Computed values

[PBEsol] Ca3AsBr3 [#221]: unit cell volume (Z = 1) = 200.8 Å³
[PBEsol] Os2O5 [#12]: unit cell volume (Z = 2) = 180.2 Å³
[SevenNet-l3i5 (machine-learned potential)] MgB2Te4 [I4/m]: unit cell volume (14 atoms) = 391.2 Å³, volume per atom = 27.95 Å³
[HSE06] ScBi2O4Cl [#123]: unit cell volume (8 atoms) = 125.7 Å³
[PBE] ScFeGa [#38]: unit cell volume = 377.8 Å³, number of atoms in the cell = 24
[MACE-MPA-0 (machine-learned potential)] CaCO3 (calcium carbonate) [#150]: unit cell volume = 190.5 Å³, number of atoms in the cell = 15
[PBEsol] Y3Cu2In3 [#189]: unit cell volume = 177.1 Å³, number of formula units Z = 1, volume per atom = 22.14 Å³
[r²SCAN+U] CsFeOsO6 [P312]: unit cell volume = 156.1 Å³, number of atoms in the cell = 9
[LDA] SrSiF6 (strontium fluorosilicate) [#148]: unit cell volume (hexagonal axes, 24 atoms) = 280.4 Å³
[BEEF-vdW] NaInO2 (sodium indate) [#166]: unit cell volume (hexagonal axes) = 156.2 Å³, number of atoms in the cell = 12, volume per atom = 13.02 Å³
[PET-MAD-S 1.6 (machine-learned potential)] Ti2CN [#58]: unit cell volume = 79.08 Å³, number of atoms in the cell = 8
[PBEsol] Sc3Hf2ZrN6 [C2/m]: unit cell volume (24 atoms) = 271.7 Å³
[r²SCAN+rVV10] Na2CuAs [#63]: unit cell volume = 325.9 Å³, number of atoms in the cell = 16
[r²SCAN+D3(BJ)] SnZrBr6 [#12]: unit cell volume (Z = 2) = 528.8 Å³
[r²SCAN] Cr8N [#136]: unit cell volume (18 atoms) = 194.5 Å³, volume per atom = 10.81 Å³
[MACE-MPA-0 (machine-learned potential)] B20 NiSi [P213]: unit cell volume (Z = 4) = 89.62 Å³
[PBEsol] half-Heusler MgPdSb: unit cell volume (Z = 4) = 246.0 Å³
[LAK] double perovskite MgBa2TeO6: unit cell volume = 549.2 Å³, number of formula units Z = 4, volume per atom = 13.73 Å³
[PET-MAD-S 1.6 (machine-learned potential)] Al6Sb2PAs3 [#157]: unit cell volume = 294.9 Å³, number of formula units Z = 1
[HSE06] CuGaSi2P4 [I-4]: unit cell volume = 295.7 Å³, number of atoms in the cell = 16
[HISS] CoB2O4 (cobalt metaborate) [#15] (remark: not the ground state): unit cell volume = 219.0 Å³, number of formula units Z = 4
[r²SCAN+rVV10] Ba8PtN2 [#15]: unit cell volume (44 atoms) = 2178 Å³
[HSEsol] Ag4MgZn7In4Te16 [#82]: unit cell volume = 1958 Å³, number of atoms in the cell = 64
[PBEsol] AlVGe2 [#160]: unit cell volume (hexagonal axes) = 194.6 Å³, number of atoms in the cell = 12
[r²SCAN] Li3La [#225]: unit cell volume (Z = 4) = 424.6 Å³, volume per atom = 26.54 Å³
[r²SCAN] Nb3Mo2C [#213]: unit cell volume = 367.4 Å³, number of atoms in the cell = 24
[r²SCAN] Ba8PtAu2Zn [#10]: unit cell volume (Z = 1) = 586.7 Å³
[r²SCAN+rVV10] KNaPaTe3 [#11]: unit cell volume (Z = 2) = 420.4 Å³
[PET-OMat-S (machine-learned potential)] Hf4Fe4Au2Rh2AlIn3 [#42]: unit cell volume (64 atoms) = 1056 Å³, volume per atom = 16.49 Å³
[r²SCAN-L] B20 PtAl: unit cell volume (Z = 4) = 117.4 Å³, volume per atom = 14.67 Å³
[PBEsol] NaAcPb2Se2S2 [#44]: unit cell volume (16 atoms) = 438.0 Å³, volume per atom = 27.37 Å³
[r²SCAN+rVV10] La4AsS3 [#221]: unit cell volume (Z = 1) = 210.6 Å³, volume per atom = 26.33 Å³